| Formula | Space group | Functional | Result |
|---|---|---|---|
| CoGaTeO6 | P42nm | r2SCAN+U | piezoelectric stress coefficient e_33 maximized over crystal orientation 0.15 C/m²; effective d_33 along the optimum direction 0.5 pC/N; maximum shear piezoelectric coefficient d 1.2 pC/N; absolute hydrostatic piezoelectric constant d_h 0.2 pC/N; effective g_33 along the optimum direction 5.4 mV m/N; largest squared thickness coupling factor 0.1 % |
| magnesium nickel aluminum oxide MgNiAl₄O₈ | R3m | r2SCAN+U and HSE06 | piezoelectric stress coefficient e_33 maximized over crystal orientation 0.39 C/m²; effective d_33 along the optimum direction 1.3 pC/N; maximum shear piezoelectric coefficient d 2.3 pC/N; absolute hydrostatic piezoelectric constant d_h 0.3 pC/N; effective g_33 along the optimum direction 17.2 mV m/N; largest squared thickness coupling factor 0.5 % |
| SrPtWO6 | P312 | DFT-r2SCAN | piezoelectric stress coefficient e_33 maximized over crystal orientation 0.17 C/m²; effective d_33 along the optimum direction 2.8 pC/N; maximum shear piezoelectric coefficient d 7.9 pC/N; absolute hydrostatic piezoelectric constant d_h 0.0 pC/N; effective g_33 along the optimum direction 21.1 mV m/N; largest squared thickness coupling factor 0.1 % |
| Ag₂SiS₃ | Cc | DFT-r2SCAN | piezoelectric stress coefficient e_33 maximized over crystal orientation 0.41 C/m²; effective d_33 along the optimum direction 13.3 pC/N; maximum shear piezoelectric coefficient d 31.8 pC/N; effective g_33 along the optimum direction 149 mV m/N; largest squared thickness coupling factor 2.6 %; maximum thickness-shear electromechanical coupling coefficient k² 11.5 % |
| CaGeSeO₆ | P312 | DFT-r2SCAN | piezoelectric stress coefficient e_33 maximized over crystal orientation 0.15 C/m²; effective d_33 along the optimum direction 0.7 pC/N; maximum shear piezoelectric coefficient d 1.5 pC/N; absolute hydrostatic piezoelectric constant d_h 0.0 pC/N; effective g_33 along the optimum direction 7.6 mV m/N; largest squared thickness coupling factor 0.1 % |
| Sb₂O₂(SO₄) | P2₁2₁2 | r2SCAN+rVV10 and r2SCAN | piezoelectric stress coefficient e_33 maximized over crystal orientation 0.19 C/m²; effective d_33 along the optimum direction 4.0 pC/N; maximum shear piezoelectric coefficient d 16.8 pC/N; absolute hydrostatic piezoelectric constant d_h 0.0 pC/N; effective g_33 along the optimum direction 33.9 mV m/N; largest squared thickness coupling factor 0.7 % |
| Mg2ZnTeO6 | R3 | DFT-r2SCAN | piezoelectric stress coefficient e_33 maximized over crystal orientation 1.05 C/m²; effective d_33 along the optimum direction 8.4 pC/N; maximum shear piezoelectric coefficient d 15.6 pC/N; absolute hydrostatic piezoelectric constant d_h 5.3 pC/N; effective g_33 along the optimum direction 81.1 mV m/N; largest squared thickness coupling factor 4.5 % |
| GeAs₄Se₈ | F-43m | r2SCAN+rVV10 and r2SCAN | piezoelectric stress coefficient e_33 maximized over crystal orientation 0.30 C/m²; effective d_33 along the optimum direction 13.4 pC/N; maximum shear piezoelectric coefficient d 23.2 pC/N; absolute hydrostatic piezoelectric constant d_h 0.0 pC/N; effective g_33 along the optimum direction 50.1 mV m/N; largest squared thickness coupling factor 0.6 % |
| silver iron gallium telluride AgFe₂GaTe₄ | I-42m | r2SCAN+rVV10 and PBEsol+U | piezoelectric stress coefficient e_33 maximized over crystal orientation 0.14 C/m²; effective d_33 along the optimum direction 3.2 pC/N; maximum shear piezoelectric coefficient d 8.1 pC/N; absolute hydrostatic piezoelectric constant d_h 0.0 pC/N; effective g_33 along the optimum direction 28.9 mV m/N; largest squared thickness coupling factor 0.2 % |
| Ba2ZnGe2OS6 | P-421m | DFT-r2SCAN | piezoelectric stress coefficient e_33 maximized over crystal orientation 0.16 C/m²; effective d_33 along the optimum direction 3.9 pC/N; maximum shear piezoelectric coefficient d 8.3 pC/N; absolute hydrostatic piezoelectric constant d_h 0.0 pC/N; effective g_33 along the optimum direction 51.3 mV m/N; largest squared thickness coupling factor 0.4 % |